Calculated properties

compound  symmetry  functional  remark  result
CoMn3Te4  P-3m1  PET-OMat-S (machine-learned potential)  not the ground state  volume of the conventional unit cell (Z = 1) 172.6 Å³
tetragonal Ga₄Mg  I4/mmm, No. 139  r²SCAN  -  unit-cell volume (Z = 2) 191.1 Å³